Sc2Ti2Sn2N (I4/mmm) by r2SCAN => N(E_F) 0.68 per eV per atom
MnPdPt2 (I4/mmm) by r2SCAN => N(E_F) 1.10 per eV per atom
La3Pt4Zn4 (Immm) by r2SCAN => N(E_F) 0.49 per eV per atom
DyCoC2 (Amm2) by r2SCAN => N(E_F) 0.34 per eV per atom
CaScSb (I4/mmm) by r2SCAN+rVV10 => N(E_F) 0.49 per eV per atom
Pd6Au3Al (P21/m) by r2SCAN => N(E_F) 0.49 per eV per atom
MnPd3 (I4/mmm) by r2SCAN => N(E_F) 0.65 per eV per atom
Zr8Co2Pt (C2/m) by r2SCAN => N(E_F) 0.80 per eV per atom
VCoAl2 (P4/mmm) by r2SCAN => N(E_F) 0.39 per eV per atom
Ca2IrPd3Sb4 (P-4m2) by r2SCAN => N(E_F) 0.57 per eV per atom
YIrO5 (C2/c) by r2SCAN => N(E_F) 0.43 per eV per atom
Hf4Ti2Ga3C3 (C2/c) by r2SCAN => N(E_F) 0.31 per eV per atom
Y2Au3Al4Ge (P-4m2) by r2SCAN => N(E_F) 0.34 per eV per atom
Ba4S3 (R-3m) by r2SCAN+rVV10 => N(E_F) 0.29 per eV per atom
YTi2Al5 (I4/mmm) by r2SCAN => N(E_F) 0.46 per eV per atom
La5Mg4In (P4/mmm) by r2SCAN => N(E_F) 1.04 per eV per atom